DFT results

| crystal | symmetry | method | V/N [Å³/atom] |
|---|---|---|---|
| tetragonal CuZn2GaSe4 | I-4 | r²SCAN | 22.3 |